Computed values

Q: What does r²SCAN give for a (201) slab of GaNiLa (space group No. 62) (no spin)?
A: The vacuum work function is 3.2 eV.